Simulation summary

Calculations on Mo3W (Pm-3n) (on the lattice of Ta3W) with r²SCAN yield an electron-phonon resistivity at 300 K of 27 uOhm cm.

Calculations on cubic Rh2LiAs (Fm-3m, No. 225) with r²SCAN yield an electron-phonon resistivity at 300 K of 17 uOhm cm.

With r²SCAN, we obtain for tetragonal AlNi2W (P4/mmm, No. 123) an electron-phonon resistivity at 300 K of 19 uOhm cm.

With r²SCAN, we obtain for trigonal Ti6O (P-31m, No. 162) an electron-phonon resistivity at 300 K of 66 uOhm cm.

With r²SCAN, we obtain for tetragonal Rh2YGe2 (I4/mmm, No. 139) an electron-phonon resistivity at 300 K of 26 uOhm cm.

Calculations on orthorhombic InAg4La (Cmmm, No. 65) with r²SCAN yield an electron-phonon resistivity at 300 K of 22 uOhm cm.

With r²SCAN, we obtain for rhombohedral NiPtSi4 (R-3m, No. 166) an electron-phonon resistivity at 300 K of 19 uOhm cm.

Calculations on tetragonal W2Si (I4/mcm, No. 140) with r²SCAN yield an electron-phonon resistivity at 300 K of 23 uOhm cm.

Calculations on tetragonal CuTaTi (P4/nmm, No. 129) (on the lattice of TiWCu) with r²SCAN yield an electron-phonon resistivity at 300 K of 22 uOhm cm.

With r²SCAN, we obtain for rhombohedral Zr5CN4 (R-3m, No. 166) an electron-phonon resistivity at 300 K of 17 uOhm cm.

Calculations on orthorhombic Nb2ScB4 (Immm, No. 71) with GGA-PBEsol yield an electron-phonon resistivity at 300 K of 10 uOhm cm.

With GGA-PBEsol, we obtain for rhombohedral Nb2ZrC2 (R-3m, No. 166) an electron-phonon resistivity at 300 K of 22 uOhm cm.